DFT results

We ran LDA on Pb2HfZrS6 [No. 26] and found that its conventional cell volume is 442.9 Å³ and its number of formula units Z is 2. We ran PBEsol+D3(BJ) on BaHg3 [No. 221] and found that its conventional cell volume (Z = 1) is 110.6 Å³. When Li2Mn(O2)3 [No. 148] is calculated with r²SCAN+U, the volume of the unit cell (hexagonal axes) is 261.4 Å³ and the number of atoms in the cell is 27. We ran PET-OMat-S (machine-learned potential) on MnP-type platinum monogermanide and found that its volume of the conventional unit cell is 134.7 Å³ and its number of atoms in the cell is 8. When LiTiPdTl [No. 216] is calculated with BEEF-vdW, the unit cell volume (Z = 4) is 271.1 Å³. We ran PBEsol on Al2B2AsP2Sb [No. 1] and found that its unit cell volume is 141.8 Å³ and its number of atoms in the cell is 8. When TiPt4Al [No. 65] is calculated with EAM (force field) (remark: doubtful: it relaxed to a cell whose proportions differ from the given one's by over 8%), the volume of the unit cell (Z = 2) is 185.4 Å³. We ran r²SCAN on CdHgTiSe4 [I-4] and found that its cell volume (14 atoms) is 392.6 Å³.